Calculated properties

1. manganese(II,III) oxide (Mn$_3$O$_4$) (No. 57): DFT-HSE06 computed least direct gap 2.56 eV
2. NaLaCu2F8 (I422): r²SCAN+U electrons per atom (filled shells, F 2p) 5.6, band centre from the valence band top (filled shells, F 2p) -2.16 eV
3. tungsten ditelluride (WTe$_2$) (No. 160), electrons as charge carriers: r²SCAN with spin–orbit coupling (remark: The undoped crystal's own electrons and holes change the coefficient by 10 μV/K or more up to 10¹⁹ per cm³ at 900 K, and the second set's often at heavier doping and lower temperature too. Those values hang on the gap, and on giving electrons and holes the same relaxation time. r2SCAN usually makes a gap too narrow. HSE06 gives these bands a gap of 0.96 eV) Seebeck coefficient at 600 K (doping 1e+18 per cm³) -655 μV/K, Seebeck coefficient at 600 K (doping 1e+19 per cm³) -463 μV/K, Seebeck coefficient at 600 K (doping 1e+20 per cm³) -272 μV/K, Seebeck coefficient at 600 K (doping 1e+21 per cm³) -109 μV/K
4. KPbPS$_4$ (No. 62): r²SCAN+rVV10 distance to the next valence band 0.00 eV
5. TlMgIO$_6$ (No. 149): DFT-r2SCAN hole mass (in the ab plane) 16 m_e, hole mass (along c) 2.6 m_e
6. Bi$_2$O$_2$S(021)/CaMg$_2$Sb$_2$(0001) interface: r²SCAN+rVV10 work of separation 0.956 J/m², shortest distance across 1.92 Å
7. C7H13IO5 (C2): r²SCAN+rVV10 formation energy -0.44 eV per atom
8. KNaAu$_2$Te$_2$ (No. 164): DFT-PBEsol volume 28.2 Å³ per atom
9. Nb$_3$P (No. 86): DFT-PBEsol superconducting gap 0.27 meV, gap spread 19 %, London penetration depth 120 nm, coherence length 95 nm, Sommerfeld coefficient with phonon enhancement 10 mJ/(K² mol of formula units), states of both spins at Fermi level 0.70 per eV per atom
10. YScSe$_3$ (No. 63): DFT-r2SCAN lattice thermal conductivity in its best direction at 300 K by the Boltzmann equation in r2SCAN 3.00 W/(m K)
11. Cu(111) in contact with Zr-terminated aluminium diboride-type ZrB$_2$(0001): r²SCAN+rVV10 work of separation 4.09 J/m², work of adhesion (at most twice the metal's surface energy) 3.71 J/m², contact angle 0 degrees, spacing 2.40 Å
12. BaCa$_2$Ga (No. 63): DFT-r2SCAN shear modulus 12.5 GPa, Young's modulus 31.1 GPa, Poisson ratio 0.25, density 3.16 g/cm³, hydrostatic bulk modulus 20.3 GPa, universal anisotropy index 1.6